Simulation summary

Q: What does the study of a defect in DD-RSH-CAM (with r2SCAN's lattice and size correction) give for Co$_{\mathrm{i}}$ in Ag$_2$In$_2$S$_6$Si in Cc?
A: The defect's donor level by DD-RSH-CAM, below the conduction-band bottom is 0.15 eV and the defect's deepest level by DD-RSH-CAM, from the nearer band edge is 0.24 eV.